At the r2SCAN shifted to the HSE06 gap level, ZnBe2Se3 (Cc) shows an onset of direct absorption at 1 per μm of 4.10 eV, a theoretical onset above band gap of 0.57 eV, an onset of direct absorption at 10 per μm of 4.67 eV, a direct absorption at 589 nm of 0.00 per μm and an efficiency of an ideal solar cell 0.5 μm thick by direct absorption of 0.0 %.